We ran r²SCAN on tetragonal YSc2Ga2N5 (No. 139) and found that its unit cell volume is 231.6 Å³ and its number of formula units Z is 2.
We ran GGA-PBE on Ba2SrIrO6 (Fm-3m) and found that its unit cell volume is 646.9 Å³ and its number of atoms in the cell is 40.
When ZrHfO4 (I41/a) is calculated with GGA-PBEsol, the unit cell volume (24 atoms) is 262.7 Å³.
When tetragonal ZrTa7 (No. 123) is calculated with r2SCAN+rVV10, the unit cell volume (8 atoms) is 147.1 Å³.
We ran GGA-PBE on tetragonal K3Cd2Cl7 (No. 139) and found that its unit cell volume (24 atoms) is 723.0 Å³ and its volume per atom is 30.12 Å³.
We ran PET-OMAD-S (machine-learned potential) on tetragonal LaSnSe (No. 139) and found that its unit cell volume is 332.9 Å³, its number of formula units Z is 4 and its volume per atom is 27.74 Å³.
When SrLaNaSTe2 (Cmcm) is calculated with PET-OMAD-S (machine-learned potential), the unit cell volume is 716.5 Å³ and the number of formula units Z is 4.
When orthorhombic CsRb5Te3 (No. 62) is calculated with GGA-PBEsol, the unit cell volume is 1739 Å³ and the number of atoms in the cell is 36.